First-principles data

With HSE06 + SOC, we obtain for holes in Rb3PdH5 (P4/mbm) a Seebeck coefficient at 300 K (doping 1e+18 per cm³) of 500 μV/K, a Seebeck coefficient at 300 K (doping 1e+19 per cm³) of 305 μV/K, a Seebeck coefficient at 300 K (doping 1e+20 per cm³) of 132 μV/K and a Seebeck coefficient at 300 K (doping 1e+21 per cm³) of 32 μV/K.
Calculations on SrGeF (R-3m, rhombohedral) with r²SCAN+rVV10 yield a computed smallest direct gap of 0.785 eV.